First-principles data

Sn6H16O4P2 (P-1); rVV10 (remark: doubtful: it relaxed to a cell whose proportions differ from the given one's by over 8%); cell volume V (28 atoms) 421.1 Å³; volume per atom 15.04 Å³
cesium selenide Cs₂Se₂ (Immm, orthorhombic); r2SCAN+rVV10; cell volume V 376.2 Å³; number of formula units Z 2
nickel aluminum silicide Ni₆Al₅Si (Cmmm, orthorhombic); GGA-PBEsol; cell volume V (Z = 2) 277.3 Å³
barium ruthenium nitride BaRuN₃ (Pmc2₁, orthorhombic); GGA-PBEsol; cell volume V (10 atoms) 175.1 Å³
hafnium zirconium titanium selenide HfZrTiSe₆ (P312, trigonal); r2SCAN+D3(BJ); cell volume V 218.2 Å³; number of formula units Z 1; volume per atom 24.24 Å³
PbSnSTe (Cm); MACE-MPA-0 (machine-learned potential); cell volume V (32 atoms) 977.6 Å³
AgSbTe₃ (C2, monoclinic); HSE06+D3; cell volume V (40 atoms) 1127 Å³; volume per atom 28.17 Å³
sodium thorium sulfide Na₄ThS₄ (C2/m, monoclinic); r2SCAN+rVV10; cell volume V 472.9 Å³; number of formula units Z 2